Ba6SbAs2P (P2_1/c, #14) / r2SCAN+rVV10 shifted to the HSE06 gap / computed optical absorption onset relative to E_g: 0.29 eV / direct absorption onset at α = 10 μm⁻¹: 2.02 eV / direct absorption coefficient at 589 nm: 12 per μm / η_max of an ideal 0.5 μm thick solar cell (direct transitions only): 24.1 %
ZnCuPt (Imm2, #44) / r²SCAN / Im ε_inter at ħω = 3 eV: 11 / Im ε_inter at ħω = 5 eV: 6.5